First-principles data

| crystal | symmetry | method | result |
|---|---|---|---|
| NbV2C | Cmcm, no. 63 | r2SCAN | unit cell volume (16 atoms) 189.9 Å³ |
| ScGa(BO3)2 | R-3, no. 148 | r2SCAN | unit cell volume (hexagonal axes, 30 atoms) 278.4 Å³ |
| La2AlTaO4N2 | I4/mmm, no. 139 | HSE06 | volume of the unit cell (20 atoms) 241.4 Å³; volume per atom 12.07 Å³ |
| SnGe2O6 | Ima2, no. 46 | HSE06 | cell volume V 527.4 Å³; number of formula units Z 4; volume per atom 14.65 Å³ |
| MnGe2 | I4/mcm, no. 140 | r2SCAN | unit cell volume 182.4 Å³; number of formula units Z 4 |
| Cu2SnSiCl12 | P-1, no. 2 | r2SCAN | cell volume V 405.4 Å³; number of formula units Z 1 |
| ZnGeN2 | Pmc21 | r2SCAN | cell volume V 90.56 Å³; number of formula units Z 2 |
| AcO | P3m1, no. 156 | r2SCAN+rVV10 | volume of the conventional unit cell 550.8 Å³; number of atoms in the cell 24; volume per atom 22.95 Å³ |